First-principles data

Calculations on electrons in Ga2Al4O9 [P-3c1] with r2SCAN+SOC yield a Seebeck coefficient at 300 K and a carrier concentration of 1e+18 cm⁻³ of -368 uV/K, a Seebeck coefficient at 300 K and a carrier concentration of 1e+19 cm⁻³ of -180 uV/K and a Seebeck coefficient at 300 K and a carrier concentration of 1e+20 cm⁻³ of -56 uV/K.
With r2SCAN+rVV10 with HSE06 band edges, we obtain for a missing Se atom (v(Se)) in 3R-molybdenum diselenide [R3m] (site 3a at 0 0 0.42) a no. of unpaired e⁻ (charge 0) of 0.00, a no. of unpaired e⁻ (charge -1) of 1 and a no. of unpaired e⁻ (charge -2) of 2.
Calculations on Dy₂Na₃Te₆Y [C2/m] with r2SCAN+rVV10 yield a volume of 31.0 Å3/atom.
Calculations on Nb₁₄TaZr [Cmmm] with r2SCAN yield a PDOS(EF) of zirconium 4d orbitals per eV per atom of Zr of 1.30, a PDOS(EF) of tantalum 5d orbitals per eV per atom of Ta of 1.14 and a PDOS(EF) of niobium 4d orbitals per eV per atom of Nb of 1.21.
With r2SCAN+SOC, we obtain for electrons in RbSb₂ [C2/m] (remark: The undoped crystal's own electrons and holes change the coefficient by 10 μV/K or more up to 10¹⁸ per cm³ at 600 K and up to 10¹⁹ at 900 K, and the second set's often at heavier doping and lower temperature too. Those values hang on the gap, and on giving electrons and holes the same relaxation time. r2SCAN usually makes a gap too narrow. HSE06 gives these bands a gap of 0.83 eV) a Seebeck coefficient at 900 K and a carrier concentration of 1e+18 cm⁻³ of -209 uV/K, a Seebeck coefficient at 900 K and a carrier concentration of 1e+19 cm⁻³ of -440 uV/K, a Seebeck coefficient at 900 K and a carrier concentration of 1e+20 cm⁻³ of -300 uV/K and a Seebeck coefficient at 900 K and a carrier concentration of 1e+21 cm⁻³ of -134 uV/K.
Calculations on A-type cerium(III) oxide with r2SCAN+U yield a u_rms of Ce along c at 298 K of 0.074 angstrom, a u_rms of Ce perpendicular to c at 298 K of 0.077 angstrom, a u_rms of O along c at 298 K of 0.100 angstrom and a u_rms of O perpendicular to c at 298 K of 0.098 angstrom.
Calculations on Bi₁₄MoO₂₄ [P1] with r2SCAN yield a calculated band gap of 3.15 eV.
Calculations on Mn2Pd3Au4 [C2/m] with r2SCAN yield a single-crystal elastic constant C46 of 2.6 GPa.